First-principles data

| compound | space group | theory | cell volume V [Å³] | number of formula units Z | volume per atom [Å³] |
|---|---|---|---|---|---|
| zinc-blende gallium phosphide | F4̄3m | DFT (r2SCAN) | 162.0 | 4 | 20.25 |